Calculated properties

* rhombohedral LiLuSi2O6 [R-3]: r2SCAN unit cell volume (hexagonal axes) 309.6 Å³, number of atoms in the cell 30
* orthorhombic ScYN2 [Pmmn]: r2SCAN cell volume V (8 atoms) 104.7 Å³, volume per atom 13.09 Å³